| formula | symmetry | system | theory | result |
|---|---|---|---|---|
| ZrTi2Co6Sn3 | Immm | - | PBEsol+DMFT | electronic heat capacity coefficient γ 81.37 mJ/(mol K²) |
| tetragonal Bi2In9Mg | P4/mmm | - | r2SCAN | cohesive energy 2.30 eV/atom; states at Fermi level 0.44 per eV per atom; unenhanced Sommerfeld coefficient 12.5 mJ/(mol K²); density 7.53 g/cm³; formation energy with spin-orbit coupling 0.017 eV/atom |
| monoclinic Al3Nb2Ti4C3 | C2/c | - | r2SCAN | energy above hull 8 meV/atom; cohesive energy 6.18 eV/atom; states at Fermi level 0.38 per eV per atom; unenhanced Sommerfeld coefficient 10.9 mJ/(mol K²); density 4.87 g/cm³ |
| hexagonal Co3MgB2 | P6/mmm | - | r2SCAN | energy above hull 24 meV/atom; cohesive energy 4.89 eV/atom; states at Fermi level 0.26 per eV per atom; unenhanced Sommerfeld coefficient 3.66 mJ/(mol K²); density 6.22 g/cm³ |
| orthorhombic GaC3N5 | Pmmn | - | PET-MAD, harmonic, at constant volume, on a structure that the potential relaxed and DFT didn't | harmonic heat capacity at 298 K by a learned potential 108.0 J/(mol K) |
| Sc6Cu5Si | Cmmm | - | r2SCAN | energy above hull 30 meV/atom; cohesive energy 4.38 eV/atom; states at Fermi level 0.58 per eV per atom; unenhanced Sommerfeld coefficient 16.4 mJ/(mol K²); density 4.99 g/cm³ |
| tetragonal Al4RuNi3 | P4/mmm | - | r2SCAN | energy above hull 32 meV/atom; cohesive energy 5.02 eV/atom; states at Fermi level 0.41 per eV per atom; unenhanced Sommerfeld coefficient 7.68 mJ/(mol K²); density 6.56 g/cm³ |
| orthorhombic FeMn3 | Cmmm | - | r2SCAN | energy above hull 93 meV/atom; cohesive energy 3.50 eV/atom; states at Fermi level 0.63 per eV per atom; unenhanced Sommerfeld coefficient 5.96 mJ/(mol K²); density 6.78 g/cm³ |
| triclinic MoNb6Ti2 | P-1 | - | r2SCAN | energy above hull 37 meV/atom; cohesive energy 5.95 eV/atom; states at Fermi level 1.23 per eV per atom; unenhanced Sommerfeld coefficient 26.10 mJ/(mol K²); density 7.90 g/cm³ |
| rhombohedral RhPdSe3 | R-3 | - | r2SCAN | energy above hull 81 meV/atom; cohesive energy 3.81 eV/atom; states at Fermi level 0.61 per eV per atom; unenhanced Sommerfeld coefficient 7.20 mJ/(mol K²); density 7.49 g/cm³ |
| tetragonal BiPd6V | P4/mmm | - | r2SCAN | energy above hull 9 meV/atom; cohesive energy 4.19 eV/atom; states at Fermi level 0.56 per eV per atom; unenhanced Sommerfeld coefficient 10.56 mJ/(mol K²); density 11.71 g/cm³; formation energy with spin-orbit coupling -0.226 eV/atom |
| tetragonal Mn4CaGe6 | I-42m | - | PBEsol+DMFT | electronic heat capacity coefficient γ 114.8 mJ/(mol K²) |
| rhombohedral trinickel diselenide (Ni3Se2) | R32 | - | PBEsol+DMFT | electronic heat capacity coefficient γ 8.555 mJ/(mol K²) |
| monoclinic In2Ni2Ca | C2/m | - | r2SCAN | energy above hull 64 meV/atom; cohesive energy 3.53 eV/atom; states at Fermi level 0.58 per eV per atom; unenhanced Sommerfeld coefficient 6.80 mJ/(mol K²); density 6.41 g/cm³ |
| rhombohedral neodymium oxyfluoride (NdOF) | R-3m | - | r2SCAN | isochoric heat capacity (50 K) 10.2 J/(mol K); isochoric heat capacity (100 K) 29.7 J/(mol K); isochoric heat capacity (200 K) 53.7 J/(mol K); isochoric heat capacity (298 K) 63.6 J/(mol K); isochoric heat capacity (600 K) 71.7 J/(mol K); isochoric heat capacity (1000 K) 73.8 J/(mol K) |
| Fe7CuAl14 | P4/mmm | double counting: fixed, bands: r2scan, kelvin: 600 | r2SCAN+DMFT at 600 K with a fixed double counting | magnetic ions' share of the states at the poorer edge of the gap by DMFT, taken as 0 if there is no gap or a wide band sets it 0.00 %; electronic heat capacity coefficient by DMFT 4 mJ/(mol K²) |
| CuRu2(P2O7)2 | P-1 | - | r2SCAN | isochoric heat capacity (50 K) 50 J/(mol K); isochoric heat capacity (100 K) 132 J/(mol K); isochoric heat capacity (200 K) 256 J/(mol K); isochoric heat capacity (298 K) 336 J/(mol K); isochoric heat capacity (600 K) 452 J/(mol K); isochoric heat capacity (1000 K) 494 J/(mol K) |
| tetragonal CoKO2 | P4/nmm | - | r2SCAN+U | vibrational entropy (50 K) 6.4 J/(mol K); vibrational entropy (100 K) 24.8 J/(mol K); vibrational entropy (200 K) 63.2 J/(mol K); vibrational entropy (298 K) 93.6 J/(mol K); vibrational entropy (600 K) 156.0 J/(mol K); vibrational entropy (1000 K) 205.2 J/(mol K) |
| tetragonal Mn4BC | I422 | - | PBEsol+DMFT | electronic heat capacity coefficient γ 25.578 mJ/(mol K²) |
| cubic Co6Y12Te | Im-3 | - | r2SCAN+DMFT at 600 K with a fixed double counting | magnetic ions' share of the states at the poorer edge of the gap by DMFT, taken as 0 if there is no gap or a wide band sets it 0.00 %; electronic heat capacity coefficient by DMFT 36 mJ/(mol K²) |
| Sn2HfSiO8 | C2/m | - | r2SCAN | lowest optical phonon at the zone centre (negative if imaginary) 78.38 cm⁻¹; mean linear thermal expansion coefficient at 300 K 3.222 10⁻⁶/K; mean Grüneisen parameter at 300 K 0.808; heat capacity at constant pressure at 300 K 213.0 J/(mol K); entropy at 298.15 K 193.2 J/(mol K) |
| tetragonal V2La3N6 | I4/mmm | - | r2SCAN | isochoric heat capacity (50 K) 35 J/(mol K); isochoric heat capacity (100 K) 96 J/(mol K); isochoric heat capacity (200 K) 177 J/(mol K); isochoric heat capacity (298 K) 218 J/(mol K); isochoric heat capacity (600 K) 257 J/(mol K); isochoric heat capacity (1000 K) 268 J/(mol K) |
| rhombohedral PtV8Ta3 | R3m | - | r2SCAN | energy above hull 86 meV/atom; cohesive energy 5.76 eV/atom; states at Fermi level 0.88 per eV per atom; unenhanced Sommerfeld coefficient 24.8 mJ/(mol K²); density 10.86 g/cm³; formation energy with spin-orbit coupling -0.184 eV/atom |
| orthorhombic Ce2KTe6 | Amm2 | - | r2SCAN+rVV10 | energy above hull 56 meV/atom; cohesive energy 3.95 eV/atom; states at Fermi level 0.47 per eV per atom; unenhanced Sommerfeld coefficient 9.99 mJ/(mol K²); density 5.74 g/cm³; formation energy with spin-orbit coupling -1.217 eV/atom |